First-principles data

With r2SCAN meta-GGA, we obtain for Li6CaCeO6 (lithium calcium cerium oxide) (P-31c, trigonal) an average Bader charge of Li of 0.88 e, an average Bader charge of Ca of 1.52 e, an average Bader charge of Ce of 2.25 e and an average Bader charge of O of -1.51 e.